vysotskite (PdS) by PBE0 -> formation energy -0.55 eV/atom; vs lab value: formation enthalpy = -75 kJ/mol